1. calcium yttrium indium oxide CaY2InO [P4/mmm, No. 123]: r2SCAN electrons per atom (filled shells, O 2p) 5.0, band centre from the Fermi level (filled shells, O 2p) -6.31 eV